DFT results

monoclinic Ag2HgGeTeS3 (No. 8); r2SCAN with spin–orbit coupling (remark: The undoped crystal's own electrons and holes change the coefficient by 10 μV/K or more up to 10¹⁸ per cm³ at 300 K, up to 10¹⁹ at 600 K and up to 10²⁰ at 900 K, and the second set's often at heavier doping and lower temperature too. Those values, of which some even have their sign reversed, hang on the gap, and on giving electrons and holes the same relaxation time. r2SCAN usually makes a gap too narrow. HSE06 gives these bands a gap of 0.80 eV); undoped Seebeck coefficient (300 K) -287 μV/K; undoped Seebeck coefficient (600 K) -136 μV/K; undoped Seebeck coefficient (900 K) -100 μV/K
tetragonal Ga2TeS2 (No. 109); r2SCAN+rVV10; mean electron effective mass 0.43 m_e